Calculations on electrons in IrBiP (P21/c) with r²SCAN + spin-orbit coupling (remark: The undoped crystal's own electrons and holes change the coefficient by 10 μV/K or more up to 10¹⁸ per cm³ at 300 K, up to 10¹⁹ at 600 K and up to 10²⁰ at 900 K, and the second set's often at heavier doping and lower temperature too. Those values, of which some even have their sign reversed, hang on the gap, and on giving electrons and holes the same relaxation time. r2SCAN usually makes a gap too narrow. HSE06 gives these bands a gap of 0.44 eV) yield an absolute Seebeck coefficient S(T = 600 K) at doping level N = 1e+18 cm⁻³ of 3 μV/K, an absolute Seebeck coefficient S(T = 600 K) at doping level N = 1e+19 cm⁻³ of -139 μV/K, an absolute Seebeck coefficient S(T = 600 K) at doping level N = 1e+20 cm⁻³ of -187 μV/K and an absolute Seebeck coefficient S(T = 600 K) at doping level N = 1e+21 cm⁻³ of -72 μV/K. With HSE06, we obtain for the Hᵢ-Hᵢ complex in cubic calcium fluoride an Eb for Fermi level at the host's own trapped hole's level (energy released on pairing) of -0.45 eV, an Eb for Fermi energy at mid-gap (energy released on pairing) of 1.11 eV, an Eb for Fermi energy at the conduction band edge (energy released on pairing) of -0.15 eV and an Eb for neutral defects (energy released on pairing) of 4.44 eV. Calculations on ScTi3P2 (I4mm) with LDA yield a N(E) within ~0.4 eV of EF of 0.790 states/eV per atom. With r²SCAN, we obtain for Ca₃Mg₇Zn₂ (R3̄m, no. 166) a bare conduction-electron plasma energy Ep of 4.57 eV, a lowest bare plasma energy over all polarisations of 4.34 eV, a lowest plasmon energy of 10.56 eV, a LSPR quality factor −ε′/ε″ (λ = 633 nm) of 1.5, a solar absorptance at zero transmittance of 21 % and a T_vis of a 10 nm film of 37 %. Calculations on Sc₂O₂Se (Pnma, no. 62) with r²SCAN yield a G of 40 GPa and a modulus of elasticity in tension of 107 GPa. With r²SCAN+rVV10, we obtain for Dy (0001) [P6₃/mmc] on a RuAs₂ (001) [Pnnm] substrate a smallest cross-interface atomic separation of 2.69 Å and an interface dipole potential step ΔV of -1.41 eV. Calculations on a (010)-oriented surface of Ni₄IrN (Cmmm, no. 65) with r²SCAN yield a non-dissociative H₂O adsorption energy with the r2SCAN functional of -0.29 eV. Calculations on hole transport in Ge₄Se₃S (Pmn2₁, no. 31) with HSE06 + spin-orbit coupling yield an absolute Seebeck coefficient S(T = 300 K) at doping level N = 1e+18 cm⁻³ of 530 μV/K, an absolute Seebeck coefficient S(T = 300 K) at doping level N = 1e+19 cm⁻³ of 335 μV/K, an absolute Seebeck coefficient S(T = 300 K) at doping level N = 1e+20 cm⁻³ of 155 μV/K and an absolute Seebeck coefficient S(T = 300 K) at doping level N = 1e+21 cm⁻³ of 54 μV/K. With r²SCAN+rVV10, we obtain for W₂MoTe₂Se₄ (P3m1, no. 156) a number of 5p electrons per tellurium atom in filled states of 4.1, a VBM-referenced center of mass of the occupied Te 5p partial DOS of -3.32 eV, a number of 4p electrons per selenium atom in filled states of 4.2 and a VBM-referenced center of mass of the occupied Se 4p partial DOS of -3.90 eV. Calculations on Cs2PtCl3F (Amm2) with r²SCAN+rVV10 yield a mean Bader effective charge QB of Cs of 0.88 e, a mean Bader effective charge QB of Pt of 0.66 e, a mean Bader effective charge QB of Cl of -0.56 e and a mean Bader effective charge QB of F of -0.73 e. With r²SCAN, we obtain for a (100)-oriented surface of Ir₂Ni (Immm, no. 71) (12.1 Å thin film) a calculated E_gap of 0.00 eV. Calculations on CuMg₂InSe₄ (Pmn2₁, no. 31) with HSE06 yield a mean atomic volume of 25.7 A^3/atom.